Computed values

[r2SCAN meta-GGA] cubic perovskite BaRuO3 [Pm-3m] (remark: doubtful): total magnetic moment = 2.26 μB/formula unit
[r2SCAN meta-GGA] monoclinic LuCuTe₂ [#11]: total magnetic moment = 0.00 μB/formula unit
[HSE06 hybrid DFT] orthorhombic CsNaTiO₃ [#63]: total magnetic moment = 0.00 μB/formula unit
[r²SCAN+rVV10] SrZnH [Cmcm]: total magnetic moment = 0.00 μB/formula unit
[r2SCAN meta-GGA] Ba2Ge4MoSi3O18 [Pm] (remark: the magnetic order is undecided): total magnetic moment = 2.00 μB/formula unit
[r2SCAN meta-GGA] trigonal LiRh₃Ga₂ [#164]: total magnetic moment = 0.00 μB/formula unit
[r²SCAN+rVV10] cubic MgPdBi [#216]: total magnetic moment = 0.00 μB/formula unit
[HSE06 hybrid DFT] Ba2(CN2)F2 [P-3m1]: total magnetic moment = 0.00 μB/formula unit
[HSE06 hybrid DFT] monoclinic tricobalt tetraselenide (remark: other calculations of this phase find no net moment): total magnetic moment = 1.17 μB/formula unit
[r²SCAN+rVV10] monoclinic HfZrTiVTe₈ [#8] (remark: another spin order may be lower): total magnetic moment = 1.50 μB/formula unit
[r²SCANh] hexagonal GaZr₃N₂ [#194]: total magnetic moment = 0.00 μB/formula unit
[DFT (PBEsol)] Mg3BN3 [P63/mmc]: total magnetic moment = 0.00 μB/formula unit
[r²SCAN+rVV10] tetragonal Tl₂AgCuI₄ [#121]: total magnetic moment = 0.00 μB/formula unit
[r2SCAN meta-GGA] monoclinic V₄Cr₂C₃S₃ [#15]: total magnetic moment = 0.00 μB/formula unit
[HSE06 hybrid DFT] zinc-blende InSb [F-43m]: total magnetic moment = 0.00 μB/formula unit
[r2SCAN meta-GGA] Hf4Fe2In5 [P2/m]: total magnetic moment = 1.78 μB/formula unit
[r²SCAN+rVV10] Sr2Eu2As2O [I4/mmm]: total magnetic moment = 14.0 μB/formula unit
[r²SCAN-L] monoclinic CoNi₄ [#12] (remark: another spin order may be lower): total magnetic moment = 4.27 μB/formula unit
[r2SCAN meta-GGA] triclinic GdAl₂₃TiGe₅O₄₈ [#1] (remark: the magnetic order is undecided): total magnetic moment = 7.00 μB/formula unit
[r²SCAN+U] monoclinic CoScF₆ [#14]: total magnetic moment = 0.00 μB/formula unit
[DFT (PBEsol)] cubic MnBe₃Se₄ [#215] (remark: not the ground state): total magnetic moment = 5.00 μB/formula unit
[r²SCAN+U] rhombohedral NiPdF₆ [#148]: total magnetic moment = 2.0 μB/formula unit
[DD-r²SCANH] monoclinic BaFe₂As₄O₁₄ [#15] (remark: not the ground state): total magnetic moment = 10.00 μB/formula unit
[PBE+U] orthorhombic Au₂NiFeF₇ [#74] (remark: another spin order may be lower): total magnetic moment = 3.00 μB/formula unit
[HSE06 hybrid DFT] stishovite (silica) [#136]: total magnetic moment = 0.00 μB/formula unit
[DFT (PBE)] orthorhombic Ho₂HfO₄Br₂ [#68] (remark: 4f moments left out): total magnetic moment = 0.00 μB/formula unit
[vdW-DF2] Rh5Co [P4/mmm]: total magnetic moment = 0.00 μB/formula unit
[r2SCAN meta-GGA] Fe2PtNi [P4/mmm]: total magnetic moment = 7.20 μB/formula unit
[r2SCAN meta-GGA] rhombohedral BaCr₂Te₄ [#166] (remark: the magnetic order is undecided): total magnetic moment = 6.00 μB/formula unit
[DFT (PBE)] MnVO3 [R3c]: total magnetic moment = 0.00 μB/formula unit
[r2SCAN meta-GGA] rhombohedral NaRhTe₂ [#166]: total magnetic moment = 0.00 μB/formula unit
[DFT (PBE)] cubic HfFe₂ [#227]: total magnetic moment = 3.22 μB/formula unit